DFT results

- K$_3$SbSe$_4$ (space group No. 161), n-type carriers: HSE06+SOC peak relaxation-time-normalized power factor at 300 K with S at least 100 μV K⁻¹ in absolute value 3.1 ×10¹⁰ W/(m K² s)
- BaMg(SO$_4$)$_2$ (space group No. 148), p-type carriers: HSE06+SOC (remark: The holes are so heavy that they may hop rather than move in bands, which the calculation assumes) largest ratio of power factor to scattering time at 300 K 12 ×10¹⁰ W/(m K² s), largest ratio of power factor to scattering time at 600 K 18 ×10¹⁰ W/(m K² s), largest ratio of power factor to scattering time at 900 K 18 ×10¹⁰ W/(m K² s)
- PdSe$_2$O$_5$ (space group No. 15), n-type carriers: HSE06+SOC largest ratio of power factor to scattering time at 300 K 10 ×10¹⁰ W/(m K² s), largest ratio of power factor to scattering time at 600 K 19 ×10¹⁰ W/(m K² s), largest ratio of power factor to scattering time at 900 K 23 ×10¹⁰ W/(m K² s)
- SiO$_2$ (space group No. 148), n-type carriers: r²SCAN+SOC largest ratio of power factor to scattering time at 300 K 3.3 ×10¹⁰ W/(m K² s), largest ratio of power factor to scattering time at 600 K 9.3 ×10¹⁰ W/(m K² s), largest ratio of power factor to scattering time at 900 K 16 ×10¹⁰ W/(m K² s)
- YCuMgSe$_3$ (space group No. 11), n-type carriers: r²SCAN+SOC (remark: The undoped crystal's own electrons and holes change the coefficient by 10 μV/K or more up to 10¹⁸ per cm³ at 900 K, and the second set's often at heavier doping and lower temperature too. Those values hang on the gap, and on giving electrons and holes the same relaxation time. r2SCAN usually makes a gap too narrow) peak relaxation-time-normalized power factor at 900 K with S at least 100 μV K⁻¹ in absolute value 16 ×10¹⁰ W/(m K² s)
- AsTeSe (space group C2/m), holes: HSE06+SOC largest ratio of power factor to scattering time at 300 K 17 ×10¹⁰ W/(m K² s), largest ratio of power factor to scattering time at 600 K 43 ×10¹⁰ W/(m K² s), largest ratio of power factor to scattering time at 900 K 67 ×10¹⁰ W/(m K² s)
- Nb$_2$Rh$_2$InSb (space group No. 122), p-type carriers: HSE06+SOC peak relaxation-time-normalized power factor at 300 K with S at least 100 μV K⁻¹ in absolute value 5.5 ×10¹⁰ W/(m K² s)
- LuGaO$_3$ (space group No. 185), p-type carriers: r²SCAN+SOC (remark: The holes are so heavy that they may hop rather than move in bands, which the calculation assumes) largest ratio of power factor to scattering time at 300 K 8.1 ×10¹⁰ W/(m K² s), largest ratio of power factor to scattering time at 600 K 11 ×10¹⁰ W/(m K² s), largest ratio of power factor to scattering time at 900 K 10 ×10¹⁰ W/(m K² s)
- NH4NaPO3F·H2O (space group Pc), holes: HSE06+SOC (remark: The holes are so heavy that they may hop rather than move in bands, which the calculation assumes) largest ratio of power factor to scattering time at 300 K 3.5 ×10¹⁰ W/(m K² s), largest ratio of power factor to scattering time at 600 K 2.4 ×10¹⁰ W/(m K² s), largest ratio of power factor to scattering time at 900 K 1.7 ×10¹⁰ W/(m K² s)
- La$_2$Zr$_2$O$_5$S$_2$ (space group No. 139), p-type carriers: HSE06+SOC peak relaxation-time-normalized power factor at 300 K with S at least 100 μV K⁻¹ in absolute value 5.5 ×10¹⁰ W/(m K² s)
- HoAgSn (space group No. 186), p-type carriers: HSE largest ratio of power factor to scattering time at 300 K 0.25 ×10¹⁰ W/(m K² s), largest ratio of power factor to scattering time at 600 K 1.0 ×10¹⁰ W/(m K² s), largest ratio of power factor to scattering time at 900 K 1.9 ×10¹⁰ W/(m K² s)
- Li$_{16}$Ta$_2$ON$_8$ (space group No. 148), p-type carriers: HSE06+SOC largest ratio of power factor to scattering time at 300 K 17 ×10¹⁰ W/(m K² s), largest ratio of power factor to scattering time at 600 K 19 ×10¹⁰ W/(m K² s), largest ratio of power factor to scattering time at 900 K 18 ×10¹⁰ W/(m K² s)